DFT results

crystal, space group, case, theory, remark, result
Y0.4O0.6 glass, -, "Gd on the Y site, site-averaged", r2SCAN, the same calculation in HSE06 failed its lab check; a learned potential made the glass, (+1/0) charge transition level above the VBM -0.03 eV; (0/-1) charge transition level above the VBM 4.00 eV
orthorhombic MgSiN2, -, Si-site vacancy, r2SCAN with HSE06 band edges, -, (-3/-4) charge transition level above the VBM 4.56 eV; (-3/-4) charge transition level below the CBM 0.97 eV
SrAgSF, P4/nmm, S-site vacancy, r2SCAN with HSE06 band edges, "further charges may be stable; The perfect crystal gains by a distortion that a defect or a carrier set off in another calculation, so it is probably unstable at 0 K, and these numbers are for the undistorted form", (+2/+1) charge transition level above the VBM 0.92 eV; (+2/+1) charge transition level below the CBM 1.40 eV; (+1/0) charge transition level above the VBM 0.92 eV; (+1/0) charge transition level below the CBM 1.39 eV
bixbyite In2O3, -, C–Al complex (C_O–Al_In), PBE0, Al_In–C_O(+6) may not be converged, (+6/+4) charge transition level above the VBM 1.91 eV
Ba2VN3, Cmce, "Ba-site vacancy, 8f (0, 0.06, 0.15)", HSE06, further charges may be stable, (-1/-2) charge transition level above the VBM 0.49 eV; (-1/-2) charge transition level below the CBM 1.92 eV
defect chalcopyrite HgAl2Se4, -, Al self-interstitial, HSE06, -, (+3/+1) charge transition level above the VBM 2.16 eV; (+3/+1) charge transition level below the CBM 0.25 eV
monoclinic ZrO2, -, O-site vacancy, PBE0, at or just beyond a band edge in HSE06, (-1/-2) charge transition level above the VBM 5.69 eV; (-1/-2) charge transition level below the CBM 0.28 eV
orthorhombic YF3, -, "O on the F site, direct coordinates 0.48 0.25 0.91, Wyckoff symbol 4c", r2SCAN with HSE06 band edges, -, (+1/0) charge transition level above the VBM 1.96 eV; (+1/0) charge transition level below the CBM 8.30 eV; (0/-1) charge transition level above the VBM 4.18 eV; (0/-1) charge transition level below the CBM 6.07 eV
Li2SrGeS4, I-42m, Eu on the Sr site, HSE06, -, (+1/0) charge transition level above the VBM 0.40 eV; (+1/0) charge transition level below the CBM 2.84 eV
fergusonite HoTaO4, C2/c, Ta self-interstitial, r2SCAN with HSE06 band edges, 4f levels left out, (+5/+3) charge transition level above the VBM 3.06 eV; (+5/+3) charge transition level below the CBM 2.65 eV; (+3/+2) charge transition level above the VBM 3.60 eV; (+3/+2) charge transition level below the CBM 2.12 eV; (+2/+1) charge transition level above the VBM 3.60 eV; (+2/+1) charge transition level below the CBM 2.11 eV
tetragonal rutile SnO2, -, Sn-site vacancy, r2SCAN, the host may rearrange around v_Sn(-1); v_Sn can rearrange into a lower defect, (-1/-3) charge transition level above the VBM 1.24 eV
CaAgP, P-62m, Ca on the Ag site, HSE06, -, (+1/0) charge transition level above the VBM 0.15 eV; (+1/0) charge transition level below the CBM 0.00 eV
zircon-type ScAsO4, I41/amd, N on O's site, r2SCAN with HSE06 band edges, further charges may be stable, (0/-1) charge transition level above the VBM 2.67 eV; (0/-1) charge transition level below the CBM 3.33 eV
Mg2AsN3, Cmc21, Mg on the As site, r2SCAN with HSE06 band edges, -, (-2/-3) charge transition level above the VBM 3.06 eV; (-2/-3) charge transition level below the CBM 1.04 eV
CuHg2InS4, Pmn21, Sn on the In site, HSE06, -, (+1/0) charge transition level above the VBM 0.72 eV; (+1/0) charge transition level below the CBM 0.00 eV
benitoite-type BaSi4O9, -, Ba-site vacancy, r2SCAN with HSE06 band edges, further charges may be stable, (-1/-2) charge transition level above the VBM 1.92 eV; (-1/-2) charge transition level below the CBM 4.27 eV
gray Se, -, substitutional Sb dopant, HSE06, -, (0/-1) charge transition level above the VBM 0.81 eV; (0/-1) charge transition level below the CBM 0.76 eV
SrSc2(SeO3)4, P-1, "Mn on the Sc site, on the 1e position, fractional coordinates 0.5, 0.5, 0", r2SCAN with HSE06 band edges, further charges may be stable, (+1/0) charge transition level above the VBM 1.80 eV; (+1/0) charge transition level below the CBM 3.83 eV; (0/-1) charge transition level above the VBM 2.83 eV; (0/-1) charge transition level below the CBM 2.79 eV
SbO2F, Cc, "O-site vacancy, Wyckoff position 4a (0.07, 0.08, 0.75)", HSE06, further charges may be stable, (+2/0) charge transition level above the VBM 2.04 eV; (+2/0) charge transition level below the CBM 1.19 eV
CaMgSe2, R-3m, Li on the Mg site, HSE06, further charges may be stable, (0/-1) charge transition level above the VBM 0.04 eV; (0/-1) charge transition level below the CBM 3.33 eV
wurtzite AlN, P63mc, S on N's site, HSE06, -, (+1/0) charge transition level above the VBM 5.29 eV; (+1/0) charge transition level below the CBM 0.30 eV
AgBi2InS5, Cmc21, "S-site vacancy, Wyckoff position 4a (0, 0.43, 0.93)", r2SCAN with HSE06 band edges, -, (+2/0) charge transition level above the VBM 0.81 eV; (+2/0) charge transition level below the CBM 1.05 eV; (0/-2) charge transition level above the VBM 1.42 eV; (0/-2) charge transition level below the CBM 0.45 eV
MgCd2ZnTe4, I-4, Mg-site vacancy, HSE06, further charges may be stable, (0/-2) charge transition level above the VBM 0.74 eV; (0/-2) charge transition level below the CBM 1.40 eV
2H-ZnS, -, S-site vacancy, r2SCAN with HSE06 band edges, further charges may be stable, (+2/0) charge transition level above the VBM 1.57 eV; (+2/0) charge transition level below the CBM 1.86 eV; (0/-2) charge transition level above the VBM 3.03 eV; (0/-2) charge transition level below the CBM 0.41 eV
YOF, Pnma, F-site vacancy, DD-RSH-CAM, further charges may be stable, (+1/0) charge transition level above the VBM 5.73 eV; (+1/0) charge transition level below the CBM 2.77 eV; (0/-1) charge transition level above the VBM 6.59 eV; (0/-1) charge transition level below the CBM 1.92 eV
chalcopyrite Ga2AsP, I-42d, Ga vacancy, HSE06, further charges may be stable, (+1/-1) charge transition level above the VBM 0.72 eV; (+1/-1) charge transition level below the CBM 1.33 eV; (-1/-2) charge transition level above the VBM 0.76 eV; (-1/-2) charge transition level below the CBM 1.29 eV; (-2/-3) charge transition level above the VBM 1.13 eV; (-2/-3) charge transition level below the CBM 0.92 eV
edgarbaileyite (Hg6Si2O7), -, "Cl on the O site, 8j, frac. coords. 0.19 0.18 0.26", DD-RSH-CAM, -, (+1/-1) charge transition level above the VBM 2.26 eV; (+1/-1) charge transition level below the CBM 0.53 eV
BiInTe2, R3m, "F on Te's site, site 3a at 0 0 0.59", r2SCAN+rVV10 with HSE06 band edges, "The perfect crystal gains by a distortion that a defect or a carrier set off in another calculation, so it is probably unstable at 0 K, and these numbers are for the undistorted form", (0/-1) charge transition level above the VBM 0.00 eV; (0/-1) charge transition level below the CBM 0.15 eV
2H-CuAlO2, -, N on the O site, HSE06, further charges may be stable, (0/-1) charge transition level above the VBM 0.79 eV; (0/-1) charge transition level below the CBM 2.70 eV
Ba4RhSbO8, Cmmm, Rh self-interstitial, HSE06, further charges may be stable, (+2/+1) charge transition level above the VBM 0.43 eV; (+2/+1) charge transition level below the CBM 1.42 eV
Si0.3333O0.6667 glass, -, "Hf on the Si site, site-averaged", r2SCAN, the same calculation in HSE06 failed its lab check; a learned potential made the glass; only 2 of 6 sites gave a value, (+1/0) charge transition level above the VBM -0.30 eV
Zn2Sn2AsP3, C2, "C on the P site, Wyckoff position 2b at (0, 0.78, 0.5)", DD-RSH-CAM, -, (0/-1) charge transition level above the VBM 0.02 eV; (0/-1) charge transition level below the CBM 1.44 eV